r2SCAN predicts that TaCu2Zn3 (space group P4/mmm, tetragonal) has a N_5d(EF) of Ta in states/(eV·Ta atom) of 0.78, a N_3d(EF) of Cu in states/(eV·Cu atom) of 0.077 and a N_3d(EF) of Zn in states/(eV·Zn atom) of 0.012.

r²SCAN+rVV10 gives Ag3PdCl8 (space group R-3m) a N_4d(EF) of Ag in states/(eV·Ag atom) of 0.99, a N_4d(EF) of Pd in states/(eV·Pd atom) of 0.20 and a N_3p(EF) of Cl in states/(eV·Cl atom) of 0.51.

r²SCAN+rVV10 predicts that Gd4SiCl6 (space group Pbam, orthorhombic) has a N_5d(EF) of Gd in states/(eV·Gd atom) of 0.52, a N_4f(EF) of Gd in states/(eV·Gd atom) of 0.054, a N_3p(EF) of Si in states/(eV·Si atom) of 0.048 and a N_3p(EF) of Cl in states/(eV·Cl atom) of 0.027.

r2SCAN predicts that PtAgAu2 (space group Cmmm, orthorhombic) has a N_5d(EF) of Pt in states/(eV·Pt atom) of 0.43, a N_4d(EF) of Ag in states/(eV·Ag atom) of 0.023 and a N_5d(EF) of Au in states/(eV·Au atom) of 0.12.

r2SCAN predicts that Y2Cu3Zn5 (space group P-4m2, tetragonal) has a N_4d(EF) of Y in states/(eV·Y atom) of 1.12, a N_3d(EF) of Cu in states/(eV·Cu atom) of 0.10 and a N_3d(EF) of Zn in states/(eV·Zn atom) of 0.010.

r2SCAN gives IrPt2 (space group P-3m1, trigonal) a N_5d(EF) of Ir in states/(eV·Ir atom) of 1.66 and a N_5d(EF) of Pt in states/(eV·Pt atom) of 1.27.

r2SCAN gives MgHfZr2 (space group R-3m, rhombohedral) a N_5d(EF) of Hf in states/(eV·Hf atom) of 0.87 and a N_4d(EF) of Zr in states/(eV·Zr atom) of 1.23.

r2SCAN gives CsCl-type RhBe a N_4d(EF) of Rh in states/(eV·Rh atom) of 1.02.

r2SCAN gives BiRh3Te5 (space group P2/m, monoclinic) a N_6s(EF) of Bi in states/(eV·Bi atom) of 0.097, a N_6p(EF) of Bi in states/(eV·Bi atom) of 0.19, a N_4d(EF) of Rh in states/(eV·Rh atom) of 0.73, a N_5s(EF) of Te in states/(eV·Te atom) of 0.078 and a N_5p(EF) of Te in states/(eV·Te atom) of 0.39.

r2SCAN predicts that platinum monoboride (PtB) (space group I4/mmm, tetragonal) has a N_5d(EF) of Pt in states/(eV·Pt atom) of 0.060 and a N_2p(EF) of B in states/(eV·B atom) of 0.095.

r2SCAN predicts that Cu2AuZn2 (space group P4/mbm, tetragonal) has a N_3d(EF) of Cu in states/(eV·Cu atom) of 0.061, a N_5d(EF) of Au in states/(eV·Au atom) of 0.088 and a N_3d(EF) of Zn in states/(eV·Zn atom) of 0.006.

r2SCAN gives SrCa4Mg5 (space group P4/mmm, tetragonal) a N_4d(EF) of Sr in states/(eV·Sr atom) of 1.06 and a N_3d(EF) of Ca in states/(eV·Ca atom) of 0.84.